Computed values

crystal, space group, system, functional, remark, result
a-SiTeS (atomic ratio Si:Te:S = 8:52:40), -, -, r²SCAN+rVV10, a learned potential made the glass; its conductivities tend to be high, minimum thermal conductivity κ_min at 300 K from the Cahill model 0.27 W/(m·K); glass-limit thermal conductivity from Cahill's formula for T ≫ ΘD 0.27 W/(m·K); longitudinal acoustic velocity 2.32 km/s; transverse sound speed cT 1.27 km/s
Rh4Zn2GaSn, P4/mmm, -, r2SCAN, -, CIELAB lightness 77; a* (CIELAB colour) -2; b* (CIELAB color) 4; chroma in the CIE L*a*b* colour space 4
triclinic C13H13N3O6, "P-1, No. 2", -, r²SCAN+rVV10, -, energy offset between the first and second valence bands 0.02 eV
tetragonal CuAg4Au4, "I4/mmm, No. 139", -, r2SCAN, -, N(EF) with SOC 0.25 per eV per atom
rhombohedral In5GaNP4As, "R3, No. 146", -, LC-ωPBE, -, ΔE_mix vs. R3 In6NP4As and R3 Ga6NP4As -18.48 meV per atom
CaCuGe2, Cmcm, (111) surface, r2SCAN, -, WF 3.69 eV
CoHfB metallic glass (atomic ratio Co:Hf:B = 70:16:14), -, -, r2SCAN, a learned potential made the glass, density (d) 10.182 g/cc; energy of formation -0.080 eV/atom
tetragonal Sr4Cu4SOSe2F4, "I4mm, No. 107", -, PBEsol, -, me* 0.30 m0